First-principles data

Within PET-MAD-S 1.6 (machine-learned potential), Ag2ZnSnSe3S (space group Cm) is found to have a cell volume (Z = 2) of 406.4 Å³.